formula, symmetry, method, result
V2Nb5, No. 139, r2SCAN, unit cell volume 238.0 Å³; number of atoms in the cell 14; volume per atom 17.00 Å³
Ga3AlNSb3, Pm, r2SCAN+D4, unit cell volume 183.5 Å³; number of formula units Z 1; volume per atom 22.94 Å³
Ba2AgO2Cl2, No. 139, r2SCAN, unit cell volume 300.3 Å³; number of formula units Z 2
GeSnC, No. 13, PBEsol, unit cell volume (Z = 4) 231.8 Å³
Ni2KTeSe, No. 63, r2SCAN, unit cell volume (Z = 4) 440.3 Å³
La11Zn4Al9, Cmmm, r2SCAN, unit cell volume (Z = 2) 1256 Å³
MoW2C3, No. 189, r2SCAN, unit cell volume (Z = 1) 62.34 Å³; volume per atom 10.39 Å³
Ag2BeGeS4, No. 121, PET-MAD-S 1.6 (machine-learned potential), unit cell volume (Z = 2) 316.1 Å³; volume per atom 19.76 Å³
Li2RbSb, No. 166, AM05, "unit cell volume (hexagonal axes, Z = 3) 361.1 Å³"
Al2Ni3AgHf2, No. 115, optB86b-vdW, unit cell volume 118.4 Å³; number of atoms in the cell 8; volume per atom 14.80 Å³
Ti2LiIO6, No. 146, HSE06, unit cell volume (hexagonal axes) 333.8 Å³; number of formula units Z 3
Al4Co2Ir, No. 166, PBEsol, unit cell volume (hexagonal axes) 279.1 Å³; number of atoms in the cell 21
TiNa2Cs2Te4, No. 21, r2SCAN+rVV10, unit cell volume (Z = 2) 743.9 Å³
Zr7As8, No. 225, r2SCAN, unit cell volume (Z = 4) 1282 Å³; volume per atom 21.36 Å³
LiTiCoSn, F-43m, LDA, unit cell volume 212.4 Å³; number of atoms in the cell 16
WTi3Pb3O12, No. 146, PBEsol, unit cell volume (hexagonal axes) 1001 Å³; number of atoms in the cell 57; volume per atom 17.55 Å³
AlGa2Sb3, No. 119, PBEsol, unit cell volume 345.9 Å³; number of atoms in the cell 12
Al2TaTi, No. 156, PET-MAD-S 1.6 (machine-learned potential), unit cell volume (Z = 3) 201.6 Å³
Y3AlN, Pm-3m, optB86b-vdW, unit cell volume (Z = 1) 106.9 Å³
CrAuTe2, No. 160, r2SCAN, "unit cell volume (hexagonal axes, 12 atoms) 313.7 Å³"
BiGa, No. 225, r2SCAN+rVV10, unit cell volume (Z = 4) 205.2 Å³
Be7Ni2Ti3, No. 166, r2SCAN, "unit cell volume (hexagonal axes, 36 atoms) 384.1 Å³; volume per atom 10.67 Å³"
NbW2CN2, Amm2, PET-OMAD-S (machine-learned potential), unit cell volume (Z = 2) 124.7 Å³
AgCsCl2, No. 63, r2SCAN, unit cell volume 481.0 Å³; number of formula units Z 4